DFT results

In5Sn (C2/m); r²SCAN; C46 1.4 GPa
Pbca HfO2(011)/P-6m2 WN(0001); r²SCAN+rVV10 (remark: an idealized interface; this method failed its lab check); static (relaxed-ion) inverse interfacial capacitance 0.0 m²/F; ΔEOT (relaxed ions) 0.0 Å